| Crystal | Space group | Method | Result |
|---|---|---|---|
| Mg2Ge2PSb3 | No. 5 | HSE06 | volume of the unit cell 458.4 Å³; number of formula units Z 2 |
| In4GaP2As3 | No. 8 | PET-OMAD-S (machine-learned potential) | volume of the conventional unit cell 517.5 Å³; number of atoms in the cell 20 |
| mercury zinc selenide HgZnSe2 | No. 46 | PET-OMat-S (machine-learned potential) | volume of the unit cell 865.7 Å³; number of atoms in the cell 32 |
| ZrTi3C4 | Pm-3m | PBEsol | unit-cell volume 85.42 Å³; number of formula units Z 1 |
| intermetallic Ag3Pd3Sn2 | No. 160 | WC | cell volume V (hexagonal axes) 407.3 Å³; number of formula units Z 3 |
| intermetallic Co4NiCu | No. 156 | r2SCAN | cell volume 64.86 Å³; number of formula units Z 1 |
| tungsten oxide WO3 | No. 166 | PBE | unit cell volume (hexagonal axes) 169.3 Å³; number of formula units Z 3 |
| sodium lithium fluoride Na2LiF3 | No. 12 | r2SCAN | unit cell volume 258.5 Å³; number of formula units Z 4 |